At the r2SCAN with spin–orbit coupling level, orthorhombic barium lead sulfide BaPb2S3 (Immm) shows a spin-orbit-induced spin splitting in the valence band of 0.00 meV, a valence-band spin-splitting strength αv of 0.00 eV Å, a conduction-electron spin splitting of 0.00 meV and a linear spin-splitting coefficient of the conduction band of 0.00 eV Å.
According to r2SCAN, the (0 0 1) facet of orthorhombic MnNi5Zn6 intermetallic (Immm) (slab thickness = 5.6 Å) has a density of states within about 0.2 eV of the Fermi energy of 0.490 states/eV per atom, a spin polarization ratio near the Fermi energy of -14.90 % and a highest spin moment of any atom of 3.783 Bohr magnetons.
At the r2SCAN level, triclinic La3(BO3)S3 (P-1) shows an enthalpy of formation of -2.94 eV per atom.
According to PBEsol, rhombohedral calcium tin selenide CaSnSe2 (R-3m) has a frequency of the lowest Γ-point optical mode (negative values denote imaginary frequencies) of 66.75 cm-1.
At the HSE06 with spin–orbit coupling level, holes in Al2Si2O7 (C2/m) shows a Seebeck coefficient at 900 K and a carrier concentration of 1e+18 cm⁻³ of 881 μV K⁻¹, a Seebeck coefficient at 900 K and a carrier concentration of 1e+19 cm⁻³ of 682 μV K⁻¹, a Seebeck coefficient at 900 K and a carrier concentration of 1e+20 cm⁻³ of 484 μV K⁻¹ and a Seebeck coefficient at 900 K and a carrier concentration of 1e+21 cm⁻³ of 286 μV K⁻¹.
According to DD-RSH-CAM, Ti on Al's site in wurtzite AlN (P63mc) has a 300 K emission peak width (FWHM) for capture of a VBM hole by the 0 charge state of 0.70 eV.
According to r2SCAN+rVV10, RbK2Ag3P2 (R-3m) has a V/N of 26.2 Å³/atom.
At the AMSET without the carriers' screening of phonons (r2SCAN's bands fitted to HSE06's, with spin-orbit coupling) level, rhombohedral thallium bismuth telluride TlBiTe2 (R3m) (temperature: 300, bands: hse06, carriers: holes, doping: 19) shows a thermoelectric power from AMSET for 10¹⁹ holes/cm³ at 300 K of 115 μV K⁻¹, an AMSET power factor S²σ at optimal hole doping at 300 K of 15.1 μW/(cm K²), a peak thermoelectric power factor (PF) for holes along the most favorable axis calculated with AMSET at 300 K of 16.2 μW/(cm K²), a ratio of the maximum p-type power factor along the best axis to the worst-axis power factor at the same carrier concentration (AMSET, 300 K) of 1.2 and a p-type zT_max at 300 K for an assumed κ_lat of 0.24.
At the r2SCAN level, tetragonal ordered LiHf0.5Zr0.5ON (P4/mmm) shows a cohesive energy per atom with spin-orbit coupling (SOC) of 6.07 eV per atom.
At the r2SCAN+rVV10 with HSE06 band edges level, the Sr-terminated SrHfO3(010)–Cr(110) interface shows a Schottky barrier Φn of 1.91 eV.
At the r2SCAN level, tetragonal TiTa5Nb4 intermetallic (P4/mmm) shows a zz component of the Ti electric-field-gradient tensor in its principal axis system of -0.02 ×10²¹ V/m².
At the r2SCAN with HSE06 band edges level, H at an interstitial site in rhombohedral zinc tin fluoride ZnSnF6 (R-3) (growth conditions giving the lowest defect formation energy) shows a defect formation energy at mid-gap of -0.03 eV.